Computed values

TaC/GaN (10-10) interface; r²SCAN with HSE06 band edges (remark: this method failed its lab check); Schottky barrier Φn 0.61 eV; Schottky barrier Φp 2.54 eV
Ir2Si/6H-SiC (0001) interface; r²SCAN with HSE06 band edges (remark: this method failed its lab check); Schottky barrier Φn 1.46 eV; Schottky barrier Φp 1.45 eV